First-principles data

| formula | symmetry | theory | volume of the conventional unit cell (hexagonal axes) [Å³] | number of formula units Z |
|---|---|---|---|---|
| MnSnTe2 | R-3m | r²SCAN+rVV10 | 337.2 | 3 |